Computed values

Calculations on nickel(II) sulfide (NiS) [Pm$\bar{3}$m, No. 221] with a learned potential, quasi-harmonic to first order, at constant pressure, without any electrons' part, on a structure that the potential relaxed and DFT didn't yield a heat capacity at constant pressure at 300 K by a learned potential of 44.2 J/(mol K). As measured, NiS (phase not stated) has a heat capacity of 47.1 J/(mol K) (298.15 K).

Calculations on LaBO3 [P21/m] with a learned potential, quasi-harmonic to first order, at constant pressure, on a structure that the potential relaxed and DFT didn't yield a heat capacity at constant pressure at 300 K by a learned potential of 84.5 J/(mol K).

Calculations on Ni2Mn3O8 [C2/m] with a learned potential, quasi-harmonic to first order, at constant pressure, on a structure that the potential relaxed and DFT didn't yield a heat capacity at constant pressure at 300 K by a learned potential of 234 J/(mol K).

With a learned potential, quasi-harmonic to first order, at constant pressure, without any electrons' part, on a structure that the potential relaxed and DFT didn't, we obtain for MgScAlO4 [P2/m] a heat capacity at constant pressure at 300 K by a learned potential of 122.5 J/(mol K).

With a learned potential, quasi-harmonic to first order, at constant pressure, without any electrons' part, on a structure that the potential relaxed and DFT didn't, we obtain for Ba2MnTe3 [Pnma] a heat capacity at constant pressure at 300 K by a learned potential of 149.4 J/(mol K).

With a learned potential, quasi-harmonic to first order, at constant pressure, without any electrons' part, on a structure that the potential relaxed and DFT didn't, we obtain for spinel ZnIn2O4 [Fd-3m] a heat capacity at constant pressure at 300 K by a learned potential of 138.6 J/(mol K).

With a learned potential, quasi-harmonic to first order, at constant pressure, without any electrons' part, on a structure that the potential relaxed and DFT didn't, we obtain for alpha-AgGaO2 [R-3m] a heat capacity at constant pressure at 300 K by a learned potential of 79.2 J/(mol K).

With a learned potential, quasi-harmonic to first order, at constant pressure, without any electrons' part, on a structure that the potential relaxed and DFT didn't, we obtain for Ir4ZnAl3 [Pmmm] a heat capacity at constant pressure at 300 K by a learned potential of 182.4 J/(mol K).